Computed values

- MgHg2Te3 [Cc], temperature: 300: HSE06 average isotopically pure lattice thermal conductivity at 300 K (BTE, HSE06) 0.96 W/m-K, four-phonon scattering fraction for heat-carrying phonons at 300 K (BTE, HSE06) 24.7 %, cutoff MFP giving half of the total lattice thermal conductivity at 300 K by the BTE with the HSE06 hybrid functional 99.7 nm